DFT results

## Y2CoIr4P3 (P-4m2)
DFT-r2SCAN results
energy above hull (E$_{hull}$): 66 meV per atom
cohesion energy: 6.14 eV atom⁻¹
D(E$_F$): 0.38 per eV per atom
bare linear specific-heat coefficient γ$_b$: 9.0 mJ/(mol K²)
mass density: 11.45 g/cm³
formation energy with SOC: -0.963 eV atom⁻¹